Computed values

[DFT (PBEsol)] GaAlBP3 in P3m1: isotropic aggregate V_S = 4.331 km/s, Debye temperature from elastic constants = 553.3 K
[DFT (PBEsol)] BAl2P2As in I-4m2, tetragonal: isotropic aggregate V_S = 4.142 km/s, Debye temperature from elastic constants = 523.8 K
[PET-OMAD-S (machine-learned potential)] CaMg7Ge4 in P-43m, cubic: isotropic aggregate V_S = 3.232 km/s, Debye temperature from elastic constants = 377.4 K
[DFT (PBEsol)] wurtzite BAs: isotropic aggregate V_S = 4.985 km/s, Debye temperature from elastic constants = 682.2 K [experimental value: BAs (zincblende, F-43m): Debye temperature = 800 K]
[SevenNet-l3i5+D3(BJ) (machine-learned potential)] InGaAl2O6 in R3, rhombohedral: isotropic aggregate V_S = 4.161 km/s, Debye temperature from elastic constants = 643.6 K
[DFT (PBEsol)] NiAl in R-3m: isotropic aggregate V_S = 3.617 km/s, Debye temperature from elastic constants = 529.5 K
[DFT (PBEsol)] tetragonal SiS2 in I-42d, tetragonal, under biaxial strain of -1.5% in the (001) plane: isotropic aggregate V_S = 2.875 km/s, Debye temperature from elastic constants = 341.0 K
[DFT (PBEsol)] Mg2TiSnO6 in R3: isotropic aggregate V_S = 4.087 km/s, Debye temperature from elastic constants = 614.2 K
[DFT (PBEsol)] Mg8PbSi3 in Pm-3m: isotropic aggregate V_S = 3.543 km/s, Debye temperature from elastic constants = 413.8 K
[DFT (PBEsol)] Ba4Te3S in Pm-3m, cubic: isotropic aggregate V_S = 1.955 km/s, Debye temperature from elastic constants = 189.9 K
[DFT (PBEsol)] Hf3AlB8 in P6/mmm: isotropic aggregate V_S = 4.730 km/s, Debye temperature from elastic constants = 733.3 K
[PET-OMAD-S (machine-learned potential)] In2SbP in P-4m2, tetragonal: isotropic aggregate V_S = 2.082 km/s, Debye temperature from elastic constants = 223.6 K
[PET-OMAD-S (machine-learned potential)] Ca3CdO4 in Pm-3m, cubic: isotropic aggregate V_S = 3.878 km/s, Debye temperature from elastic constants = 540.2 K
[DFT (PBEsol)] K4Li4TeS3 in I4mm, tetragonal: isotropic aggregate V_S = 2.575 km/s, Debye temperature from elastic constants = 298.3 K
[PET-OMAD-S (machine-learned potential)] Rb3KF4 in Pm-3m: isotropic aggregate V_S = 2.044 km/s, Debye temperature from elastic constants = 244.4 K
[DFT (PBEsol)] AlIn3 in Pm-3m: isotropic aggregate V_S = 0.951 km/s, Debye temperature from elastic constants = 112.5 K
[DFT (PBEsol)] YTaS4 in P2/c, monoclinic: isotropic aggregate V_S = 2.383 km/s, Debye temperature from elastic constants = 288.3 K
[PET-OMAD-S (machine-learned potential)] ZnCdTe2 in P-4m2, tetragonal: isotropic aggregate V_S = 1.767 km/s, Debye temperature from elastic constants = 187.4 K
[DFT (PBEsol)] Cd3HgS4 in Cm, monoclinic: isotropic aggregate V_S = 1.740 km/s, Debye temperature from elastic constants = 199.8 K
[PET-OMAD-S (machine-learned potential)] Mg2TeSe in Cm, monoclinic: isotropic aggregate V_S = 1.840 km/s, Debye temperature from elastic constants = 199.4 K
[DFT (PBEsol)] InAlN2 in R-3m, -1% biaxial strain in the (0001) plane: isotropic aggregate V_S = 4.588 km/s, Debye temperature from elastic constants = 697.0 K
[DFT (PBEsol)] CsRb2Cl3 in P-3m1, trigonal: isotropic aggregate V_S = 1.707 km/s, Debye temperature from elastic constants = 180.0 K
[PET-OMAD-S (machine-learned potential)] ScTi3Ru4 in Im-3m, cubic: isotropic aggregate V_S = 3.255 km/s, Debye temperature from elastic constants = 444.0 K
[PET-OMAD-S (machine-learned potential)] Cd4SeS3 in Cm, monoclinic: isotropic aggregate V_S = 1.780 km/s, Debye temperature from elastic constants = 202.9 K